DFT results

Ag2HfI6 (Fdd2, no. 43) was studied in r²SCAN+rVV10, where its cell volume equals 2604 Å³ and its number of formula units Z equals 8. Within DFT (PBEsol), Pb2GeSi2 (R-3m) is found to have a cell volume (hexagonal axes) of 802.8 Å³, a number of formula units Z of 6 and a volume per atom of 26.76 Å³. tungsten(VI) chloride (WCl6) (R-3, no. 148) was studied in vdW-DF-cx, where its cell volume (hexagonal axes, Z = 3) equals 548.1 Å³. Within HSE06+D3, PtSeSO8 (Cm) is found to have a cell volume of 312.9 Å³, a number of atoms in the cell of 22 and a volume per atom of 14.22 Å³. SnPtS2Se2 (P2/m) was studied in DFT-LDA, where its cell volume equals 128.3 Å³ and its number of formula units Z equals 1. Within r²SCAN+rVV10, LiCu3TiS4 (P-43m, no. 215) is found to have a cell volume (Z = 1) of 161.3 Å³ and a volume per atom of 17.92 Å³. Within MACE-MPA-0 (machine-learned potential), barium cuprate (BaCuO2) (Cmcm, no. 63) is found to have a cell volume of 271.6 Å³ and a number of atoms in the cell of 16. PbGeSe2 (P4/nmm) was studied in PET-MAD-S 1.6 (machine-learned potential), where its cell volume equals 217.8 Å³ and its number of atoms in the cell equals 8. Zr4CSb2As (P-3m1, no. 164) was studied in PET-OMAD-S (machine-learned potential), where its cell volume equals 155.6 Å³ and its number of atoms in the cell equals 8. Within PET-OMat-S (machine-learned potential), zinc-blende ZnS is found to have a cell volume of 161.6 Å³ and a number of atoms in the cell of 8. Within HSE06 hybrid DFT, Gd3H2C3O11 (P3, no. 143) is found to have a cell volume (Z = 2) of 402.8 Å³ and a volume per atom of 10.60 Å³. Within r2SCAN meta-GGA, HfNi4Ru (F-43m) is found to have a cell volume of 299.8 Å³ and a number of atoms in the cell of 24. PbSiC2 (Pmm2, no. 25) was studied in DFT-LDA, where its cell volume equals 59.38 Å³ and its number of atoms in the cell equals 4. Within r²SCAN+D3(BJ), In7GaTe3Se5 (P3m1, no. 156) is found to have a cell volume of 501.1 Å³ and a number of formula units Z of 1. Within SevenNet-l3i5 (machine-learned potential), CsInI3 (R-3) is found to have a cell volume (hexagonal axes, 30 atoms) of 1477 Å³. NaAg2ScCl6 (R-3, no. 148) was studied in DFT (PBEsol), where its cell volume (hexagonal axes) equals 698.2 Å³, its number of atoms in the cell equals 30 and its volume per atom equals 23.27 Å³. Within r²SCAN+rVV10, Ba2ThN2 (P-3m1, no. 164) is found to have a cell volume of 130.0 Å³ and a number of formula units Z of 1. ZrV2Mo3 (Cmmm, no. 65) was studied in r2SCAN meta-GGA, where its cell volume equals 188.5 Å³ and its number of atoms in the cell equals 12. Within r2SCAN meta-GGA, LuTiNbO6 (P3, no. 143) is found to have a cell volume (9 atoms) of 108.9 Å³. Within DFT (PBEsol), KCaNb2O6 (Cmmm, no. 65) is found to have a cell volume of 250.4 Å³ and a number of atoms in the cell of 20. Within r²SCAN+rVV10, Cs2RbIn2AlSe6 (C2, no. 5) is found to have a cell volume (96 atoms) of 3185 Å³ and a volume per atom of 33.18 Å³. Cu5Sb2 (R-3m) was studied in r2SCAN meta-GGA, where its cell volume (hexagonal axes) equals 376.1 Å³ and its number of atoms in the cell equals 21. Within r2SCAN meta-GGA, sulvanite Cu3NbTe4 (P-43m) is found to have a cell volume (8 atoms) of 212.0 Å³. Within r2SCAN meta-GGA, MgPt (P213, no. 198) is found to have a cell volume of 128.2 Å³, a number of atoms in the cell of 8 and a volume per atom of 16.03 Å³. Zn5S2Se2Te (R3m) was studied in Stillinger-Weber (force field), where its cell volume (hexagonal axes, 30 atoms) equals 687.1 Å³. HfRh4Zn2Si (P4/mmm, no. 123) was studied in TM, where its cell volume (Z = 1) equals 110.5 Å³ and its volume per atom equals 13.81 Å³. Within r2SCAN meta-GGA, InW3O9 (P6mm, no. 183) is found to have a cell volume (13 atoms) of 180.6 Å³ and a volume per atom of 13.89 Å³. PdAs2S4 (P21/c, no. 14) was studied in r²SCAN+rVV10, where its cell volume equals 300.7 Å³, its number of atoms in the cell equals 14 and its volume per atom equals 21.48 Å³. Within TM, V2NbCu3 (P4/mmm, no. 123) is found to have a cell volume (Z = 1) of 78.40 Å³. Within r2SCAN meta-GGA, Hf2Ir2Co2InPb (P-4m2, no. 115) is found to have a cell volume (8 atoms) of 138.1 Å³. Zr4PtIn2Ga (P4/mmm, no. 123) was studied in DFT (PBEsol), where its cell volume equals 156.5 Å³ and its number of formula units Z equals 1. Within r2SCAN meta-GGA, vanadia (V2O5) (P21, no. 4) is found to have a cell volume of 185.1 Å³ and a number of atoms in the cell of 14.